Calculated properties

| Formula | Space group | Theory | Result |
|---|---|---|---|
| trivanadium heptoxide (V<sub>3</sub>O<sub>7</sub>) | C2/c | r2SCAN+U | unit-cell volume (120 atoms) 1469 Å³; volume per atom 12.24 Å³ |
| HfZr<sub>3</sub>Al<sub>2</sub> | P-3m1 | HSE06 hybrid DFT | cell volume V 122.2 Å³; number of formula units Z 1; volume per atom 20.36 Å³ |
| AsTaO4 | I41/a | HISS | unit cell volume (Z = 4) 261.6 Å³ |
| yttrium orthovanadate (YVO<sub>4</sub>) | I4<sub>1</sub>/amd | vdW-DF-cx | unit cell volume 317.5 Å³; number of formula units Z 4 |